Calculated properties

Calculations on the interface between Mo (110) and Hf-terminated SrHfO3 (010) with r²SCAN+rVV10 (remark: this method failed a lab check: a work of adhesion's change between two substrates) yield a work of separation of 1.71 J/m², a work of adhesion (at most twice the metal's surface energy) of 1.71 J/m² and a contact angle of 120 degrees.
With r²SCAN+rVV10, we obtain for the interface between Pd (001) and Ti-terminated Ti3AlC2 (0001) (remark: this method failed its lab check) a work of separation of 5.79 J/m², a work of adhesion (at most twice the metal's surface energy) of 4.20 J/m² and a contact angle of 0 degrees.
Calculations on the cubic SrF2 (110)/orthorhombic CaNb2O4 (100) interface with r²SCAN+rVV10 yield a work of separation of 0.361 J/m², a shortest distance across of 2.27 Å and an interface dipole of -1.79 eV.
With r²SCAN+rVV10, we obtain for Fm-3m PbF2(110) on F-43m CdS(110) a work of separation of 0.682 J/m², a shortest distance across of 2.23 Å and an interface dipole of -1.11 eV.
With r²SCAN+rVV10, we obtain for the orthorhombic Y3Ge5 (011)/cubic GaAs (100) interface (remark: this method failed a lab check: work of separation) a work of separation of 1.45 J/m².
With r²SCAN+rVV10, we obtain for the CsCl-type HoRh (111)/monoclinic CuAl (10-1) interface a work of separation of 3.90 J/m², a shortest distance across of 2.41 Å and a contact potential of -0.515 eV.
With r²SCAN+rVV10, we obtain for the B1 MgO (100)/tetragonal CdSnP2 (100) interface a work of separation of 0.247 J/m², a shortest distance across of 2.89 Å and an interface dipole of -0.225 eV.
With r²SCAN+rVV10, we obtain for the B1 HoAs (100)/L12 ScRh3 (100) interface a work of separation of 3.89 J/m², a shortest distance across of 2.55 Å and a contact potential of -0.957 eV.
With r²SCAN+rVV10, we obtain for the cubic ScSb (100)/rhombohedral CuFeO2 (01-12) interface (remark: this method failed a lab check: work of separation) a work of separation of 1.05 J/m².
Calculations on Sr(001) on NbC(110) (rock salt structure) with r²SCAN+rVV10 yield a work of separation of 2.38 J/m², a work of adhesion (at most twice the metal's surface energy) of 0.837 J/m², a contact angle of 0 degrees and a spacing of 2.01 Å.
With r²SCAN+rVV10, we obtain for the chalcopyrite CuInTe2 (110)/zinc-blende AgI (110) interface a work of separation of 0.58 J/m², a shortest distance across of 2.70 Å and an interface dipole of -0.31 eV.
Calculations on the brownmillerite Ca2Al2O5 (010)/orthorhombic LiB3O5 (100) interface with r²SCAN+rVV10 yield a work of separation of 1.90 J/m², a shortest distance across of 1.43 Å and an interface dipole of -0.34 eV.